At the r²SCAN and r²SCAN+rVV10 level, As1 Ba1 Mg1 P1 Sr1 in Cmc2₁, orthorhombic (remark: signs depend on the cell's orientation) shows a Pockels tensor component r33 (electronic part) of 1.48 pm/V, a Pockels tensor component r42 (electronic part) of -0.52 pm/V, a Pockels tensor component r23 (electronic part) of -0.52 pm/V, a Pockels tensor component r13 (electronic part) of -0.12 pm/V and a Pockels tensor component r51 (electronic part) of -0.12 pm/V.
According to r²SCAN+rVV10, Ca3 Sb4 Sr2 in P2₁/c, monoclinic has a maximum phonon wavenumber of 220 cm⁻¹, a highest LO phonon frequency at Γ of 220 cm⁻¹, a phonon band centre of 118 cm⁻¹, a Debye characteristic temperature from the first moment of the phonon spectrum of 226 K, a largest gap in the vibrational density of states (VDOS) of 12 cm⁻¹ and a zero-point energy (ZPE) of 21.9 meV per atom.
According to DFT (r2SCAN), Cu1 Pt6 Sb1 in P4/mmm, tetragonal has a 5d orbital population per Pt atom (occupied states) of 9.0, a band center ε_5d − EF of occupied Pt states of -3.37 eV, a 3d orbital population per Cu atom (occupied states) of 9.8, a band center ε_3d − EF of occupied Cu states of -1.92 eV, a 5s orbital population per Sb atom (occupied states) of 1.7 and a band center ε_5s − EF of occupied Sb states of -9.84 eV.
According to r²SCAN+rVV10, Al1 As1 Se1 Zn1 in Cc, monoclinic (temperature: 300) has a largest eigenvalue of κ_lat (r2SCAN, phonon BTE, T = 300 K) of 12.59 W m-1 K-1, an average LTC at 300 K excluding isotope scattering, from r2SCAN Boltzmann transport calculations of 11.61 W m-1 K-1, a four-phonon scattering rate of heat-carrying phonons normalized to their total rate at 300 K (Boltzmann equation, r2SCAN functional) of 8.3 %, a κ-weighted median phonon MFP (r2SCAN, BTE, 300 K) of 219.0 nm, a lattice thermal conductivity along the a axis at 300 K from the Boltzmann transport equation with r2SCAN of 11.51 W m-1 K-1 and a b-axis lattice thermal conductivity at 300 K from the Boltzmann transport equation with r2SCAN of 10.30 W m-1 K-1.